Calculations on Bi1 In1 [R-3m, no. 166] with PBE yield a cell volume V (hexagonal axes) of 181.5 Å³, a number of atoms in the cell of 6 and a volume per atom of 30.24 Å³.

With r2SCAN+rVV10, we obtain for Cr2 Ni2 Se5 [C2/m, no. 12] a unit cell volume (72 atoms) of 1292 Å³.

Calculations on Ag2 Cd1 Ge1 S2 Se2 [Fmm2, no. 42] with HSE06 yield a unit cell volume (Z = 4) of 797.1 Å³.

With r2SCAN+SOC, we obtain for Br1 Cl5 Cs1 Ge1 Tl1 [Imm2, no. 44] a cell volume (18 atoms) of 527.3 Å³.

Calculations on Cl2 Li1 O4 Sb3 [Amm2, no. 38] with HSE06 yield a unit cell volume (Z = 2) of 330.5 Å³.

With r2SCAN, we obtain for Cu1 Ga1 O4 Si1 [Cc, no. 9] a unit cell volume of 315.2 Å³, a number of atoms in the cell of 28 and a volume per atom of 11.26 Å³.

With r2SCAN+rVV10, we obtain for I3 Nb1 Te1 [P2/c, no. 13] a conventional cell volume of 714.4 Å³ and a number of atoms in the cell of 20.

With PET-OMat-S (machine-learned potential), we obtain for B2 MgLi [Pm-3m, no. 221] a unit cell volume (2 atoms) of 40.10 Å³.

With PET-OMat-S (machine-learned potential), we obtain for Cs2InBiCl6 [Fm-3m] a volume of the conventional unit cell of 1517 Å³ and a number of atoms in the cell of 40.

Calculations on Ca1 N3 Sc1 Zr1 [P3m1, no. 156] with r2SCAN yield a volume of the unit cell of 76.26 Å³ and a number of formula units Z of 1.

With rev-vdW-DF2, we obtain for Mo1 Se2 Te2 W1 [P3m1, no. 156] a unit cell volume of 274.5 Å³ and a number of formula units Z of 2.

Calculations on Cd2 Mg2 Se1 Te3 [P-4m2, no. 115] with r2SCAN+rVV10 yield a volume of the unit cell of 255.8 Å³ and a number of formula units Z of 1.

With PBEsol, we obtain for Cr1 Cu1 S2 [R3m, no. 160] a unit-cell volume (hexagonal axes) of 187.7 Å³ and a number of atoms in the cell of 12.

Calculations on Sn1 Ta2 W3 [Cmmm, no. 65] with PET-OMat-S (machine-learned potential) yield a unit cell volume of 209.8 Å³ and a number of formula units Z of 2.

With r2SCAN, we obtain for LaOsGe2 [P21/m] a cell volume V (8 atoms) of 167.2 Å³.

Calculations on ScIn6S8 [Fm-3m] with r2SCAN yield a volume of the unit cell of 1355 Å³, a number of atoms in the cell of 60 and a volume per atom of 22.58 Å³.

With PET-OMat-S (machine-learned potential), we obtain for Co2IrSi2 [P3m1] a volume of the conventional unit cell (Z = 2) of 135.5 Å³ and a volume per atom of 13.55 Å³.

Calculations on B2 N2 Sc1 Ti2 [P-3m1, no. 164] with r2SCAN yield a cell volume of 200.1 Å³ and a number of formula units Z of 3.

Calculations on Ni2AgSn [Fm-3m] with PET-OMat-S (machine-learned potential) yield a unit-cell volume of 235.3 Å³ and a number of formula units Z of 4.

Calculations on As1 Rb1 Zn1 [P6_3/mmc, no. 194] with r2SCANh yield a unit cell volume (Z = 2) of 169.9 Å³.

Calculations on Cs1 H1 Nb2 O5 [Pna2_1, no. 33] with r2SCAN yield a unit cell volume (36 atoms) of 572.8 Å³.

With HISS, we obtain for AgCu2In4 [R-3m] a volume of the unit cell (hexagonal axes) of 440.9 Å³ and a number of formula units Z of 3.

Calculations on Be1 Mo2 O4 [Ima2, no. 46] with r2SCAN+U yield a unit cell volume (28 atoms) of 284.5 Å³.

With r2SCAN, we obtain for Ag1 Sn1 [P2_1/m, no. 11] a unit-cell volume (4 atoms) of 87.88 Å³.

Calculations on Mg2WMoN4 [P-6m2] with r2SCAN yield a cell volume of 77.28 Å³, a number of formula units Z of 1 and a volume per atom of 9.660 Å³.

Calculations on S1 Se1 Sn2 [Pmn2_1, no. 31] with PBE yield a volume of the unit cell of 215.8 Å³, a number of atoms in the cell of 8 and a volume per atom of 26.98 Å³.

Calculations on Cs2 Si1 Zn1 [Cmcm, no. 63] with PBEsol yield a cell volume V (16 atoms) of 575.9 Å³ and a volume per atom of 35.99 Å³.

With r2SCAN, we obtain for N2 Os1 [Pnnm, no. 58] a volume of the conventional unit cell (Z = 2) of 54.32 Å³.

Calculations on C4H10N2S [P21/c] with r2SCAN+rVV10 yield a volume of the unit cell (68 atoms) of 621.5 Å³.

With r2SCAN+U, we obtain for Co1 Cu1 F3 [P2_1/c, no. 14] a unit-cell volume (60 atoms) of 693.0 Å³.

With r2SCAN, we obtain for Ba1 Bi2 Zn2 [Pnma, no. 62] a conventional cell volume (20 atoms) of 597.2 Å³.

Calculations on C3 Nb2 Sc1 [P-3m1, no. 164] with r2SCAN yield a unit-cell volume (Z = 1) of 69.54 Å³.